DFT results

Calculations on amorphous Zn63Ga22Si15 oxide with r²SCAN+rVV10 (remark: a learned potential made the glass) yield a harmonic lattice specific heat CV at 500 K of 0.615 J/(g K) and a harmonic lattice specific heat CV at 600 K of 0.637 J/(g K).

With r²SCAN+rVV10, we obtain for amorphous H48Si30N22 at 2.353 g/cm³ (remark: a learned potential made the glass; the glass is under strong stress) a harmonic lattice specific heat CV at 500 K of 1.31 J/(g K) and a harmonic lattice specific heat CV at 600 K of 1.45 J/(g K).

With r²SCAN+rVV10, we obtain for amorphous 41.8Al2O3·41.1TiO2·17ZrO2 (remark: a learned potential made the glass) a harmonic lattice specific heat CV at 100 K of 0.211 J/(g K), a harmonic lattice specific heat CV at 150 K of 0.363 J/(g K), a harmonic lattice specific heat CV at 200 K of 0.493 J/(g K), a harmonic lattice specific heat CV at 250 K of 0.596 J/(g K), a harmonic lattice specific heat CV at 300 K of 0.676 J/(g K) and a harmonic lattice specific heat CV at 400 K of 0.782 J/(g K).

With r²SCAN+rVV10, we obtain for amorphous 34.2Ga2O3·40.3SiO2·25.5WO3 (remark: a learned potential made the glass) a harmonic lattice specific heat CV at 500 K of 0.563 J/(g K) and a harmonic lattice specific heat CV at 600 K of 0.590 J/(g K).